- Au2CuSn (space group P4/mmm): HSE06 atomic volume 18 Å³ per atom
- AgPb5Cl12 (space group C2/m, #12): r2SCAN+rVV10 density of states effective mass for electrons 9.9 mₑ, 300 K effective density of conduction-band states N_C 7.9e+20 per cm³, CB1–CB2 separation within the CBM spin channel 2.33 eV, effective hole mass 38 mₑ, in-plane hole effective mass m*_h,∥ 30 mₑ, density of states effective mass of holes 12 mₑ
- CuZrF6 (space group C2/m, #12): r²SCAN energy above the ground-state hull 49 meV/atom, E_coh 5.02 eV/atom, ρ_calc 3.52 g/cc
- Y2Sc3S6 (space group C2/m, #12): r²SCAN formation enthalpy -2.3 eV/atom
- Dy2Ni2Al (space group Immm, #71): r²SCAN density of states at the Fermi level 0.56 per eV per atom
- AgAlTe2 (space group I-42d): r2SCAN+rVV10 and r2SCAN strongest IR peak position 316 cm^-1, maximum IR mode intensity 296 km/mol, combined IR intensity of all vibrational modes 842 km/mol, ω_LO,max 333 cm^-1
- LiSnS2 (space group R-3m), (11-20) surface, 9.4 Å film: rVV10 average DOS within approximately ±0.2 eV of the Fermi level 0.176 states/eV per atom
- CdGaON (space group Pca2_1, #29): HSE06 computed E_g^dir 1.68 eV
- Hf7ZrO16 (space group P-1, #2), fluorine dopant on an oxygen site, site 2i at 0.24 0.95 0.36: r2SCAN with HSE06 band edges (remark: further charges may be stable) number of unpaired electrons per defect of charge +1 0.00, number of unpaired electrons per defect of charge 0 1
- Tl4Y3US8 (space group R-3m): r2SCAN+rVV10 shifted to the HSE06 gap computed absorption edge offset above E_g 0.22 eV, energy at which direct absorption first reaches 10 per micrometre 1.69 eV, coefficient of direct absorption for 589 nm light 5.8 per μm, theoretical maximum power conversion efficiency of a 0.5 μm thick solar cell from direct absorption 26.2 %
- Rb3Au3Sb2 (space group R-3m, #166): HSE06 + SOC intrinsic a-axis thermopower at 900 K -547 μV/K, Seebeck coefficient along c at zero doping and T = 900 K 403 μV/K
- RbAg(NO3)2 (space group P2_1/c, #14): r²SCAN elastic stiffness C44 11.1 GPa, elastic stiffness C55 10.1 GPa, elastic stiffness C66 12.7 GPa, elastic stiffness C15 5.8 GPa, elastic stiffness C25 4.2 GPa, elastic stiffness C35 4.4 GPa
- Zr6PtSi2 (space group P-62m, #189): PBEsol lowest optical phonon frequency at Γ (imaginary shown as negative) 95.06 cm^-1, ρ_ph(300 K) in the ab plane 116.0 uOhm cm, phonon-limited resistivity along the c axis at 300 K 35.40 uOhm cm, λ_e-ph 0.548, electronic mean free path at T = 300 K 2.470 nm
- Sr3AgF7 (space group Cmcm, #63): r²SCAN per-atom electron population of the occupied Ag(4d) states 9.9, occupied Ag 4d band centre relative to the VBM -1.27 eV, per-atom electron population of the occupied F(2p) states 5.8, occupied F 2p band centre relative to the VBM -3.67 eV
- (11-20)-oriented La3N2S surface (space group P-3m1, #164), 3.8 Å film: r²SCAN mean nearest-neighbor separation 2.351 Å, geometric slab thickness excluding atomic radii 2.139 Å, separation of the closest pair of atoms 2.222 Å
- Sb2XeF12 (space group P2_1, #4): r2SCAN+rVV10 shifted to the HSE06 gap refractive index at 589 nm for light polarized nearly perpendicular to the ab plane 1.46, index of refraction along b at a wavelength of 589 nm 1.52, n(589 nm) at 3° from the a axis 1.54
- Si5C3Ge2 (space group I-4m2, #119), -1.6% biaxial strain in the (001) plane: PET-OMAD-S (machine-learned potential) lowest optical phonon frequency at Γ (imaginary shown as negative) 89.06 cm^-1
- NaYb(BH4)4 (space group C2/c, #15): r²SCAN Yb magnetic moment 0.90 μB
- Si0.37Hf0.34Al0.29O1.855 glass: r²SCAN (remark: a learned potential made the glass) static dielectric constant ε_0 9.276
- Ni4MnCu3 (space group Fmm2, #42): r2SCAN+rVV10 (remark: doubtful: it includes the strain energy of another functional's geometry) formation enthalpy 0.0 eV/atom
- La2TaS6 (space group P2_1/c, #14): r²SCAN electric field gradient (EFG) V_zz at lanthanum nuclei 6.16 ×10²¹ V/m², (V_xx − V_yy)/V_zz at the La site 0.69, magnitude of e²qQ/h at the La site 30.7 MHz, highest pure quadrupole resonance frequency of lanthanum 6.24 MHz, electric field gradient (EFG) V_zz at tantalum nuclei 13.9 ×10²¹ V/m², (V_xx − V_yy)/V_zz at the Ta site 0.43
- SrAu (space group R-3m): r2SCAN+SOC formation enthalpy -0.7 eV/atom
- TbMoB4 (space group Pbam, #55), at 300 K: r²SCAN frequency at which the normalised accumulated lattice thermal conductivity for 100 nm crystallites reaches 50% 112 cm^-1, frequency at which the normalised accumulated lattice thermal conductivity for 100 nm crystallites reaches 90% 381 cm^-1
- Sr2Pt(OH)8 (space group P2_1/c, #14): r²SCAN electron effective mass m* 2.70 mₑ